Simulation summary

At the r2SCAN+rVV10 level, CsUTiTe5 [Pmma] shows an electric field gradient Vzz at Cs of 1.62 ×10²¹ V/m², an electric field gradient asymmetry η at the cesium nucleus of 0.61, an unsigned quadrupole coupling constant (QCC) of Cs of 0.134 MHz, a max. NQR freq. (Cs) of 0.028 MHz, an electric field gradient Vzz at Ti of -2.89 ×10²¹ V/m² and an electric field gradient asymmetry η at the titanium nucleus of 0.04.